Computed values

When potassium monouranate (K2UO4) (space group I4/mmm) is calculated with r2SCAN+rVV10+SOC, the conventional cell volume (Z = 2) is 244.0 Å³.
When Ga3Al2P4Sb (space group Cm) is calculated with r²SCAN, the volume of the unit cell is 438.2 Å³ and the number of formula units Z is 2.
We ran r2SCAN+U on SrCo(CO3)2 (space group P-1) and found that its conventional cell volume is 116.1 Å³ and its number of formula units Z is 1.
We ran PET-OMAD-S (machine-learned potential) on InAlPSb (space group P-4m2) and found that its unit cell volume is 215.4 Å³ and its number of formula units Z is 2.
When LiTlMoO4 (space group Cm) is calculated with r²SCAN, the unit cell volume is 250.3 Å³ and the number of atoms in the cell is 14.
When AlB5P6 (space group Amm2) is calculated with GFN1-xTB (tight binding), the unit cell volume is 422.2 Å³ and the number of atoms in the cell is 24.
When orthorhombic lanthanum orthoferrite (space group Pnma) is calculated with r2SCAN+U, the unit-cell volume is 244.4 Å³ and the number of atoms in the cell is 20.
We ran r²SCAN on Ta2Ge3 (space group C2/m) and found that its cell volume V (10 atoms) is 164.8 Å³.
We ran optB88-vdW on FeCoPd2P2 (space group P-4m2) and found that its volume of the conventional unit cell (6 atoms) is 77.21 Å³.
When HoRh2 (space group Fd-3m) is calculated with optB86b-vdW, the unit-cell volume (24 atoms) is 414.7 Å³ and the volume per atom is 17.28 Å³.
We ran PET-OMAD-S (machine-learned potential) on MgCdBeZnS4 (space group I-4) and found that its volume of the unit cell is 316.5 Å³ and its number of formula units Z is 2.
When NiPdP (space group P-62m) is calculated with r²SCAN, the unit cell volume (9 atoms) is 112.2 Å³ and the volume per atom is 12.47 Å³.
We ran PET-MAD-S 1.6 (machine-learned potential) on TlAuP2 (space group R3m) and found that its unit cell volume (hexagonal axes) is 286.4 Å³ and its number of formula units Z is 3.
When TlSrZnBr5 (space group C2/c) is calculated with r2SCAN+rVV10, the conventional cell volume is 1121 Å³, the number of atoms in the cell is 32 and the volume per atom is 35.02 Å³.
We ran HSE on FeIn (space group Cmmm) and found that its volume of the conventional unit cell (12 atoms) is 233.5 Å³.
When Zr6Cr3Ir2Au (space group Cmmm) is calculated with r²SCAN, the volume of the unit cell is 431.3 Å³ and the number of atoms in the cell is 24.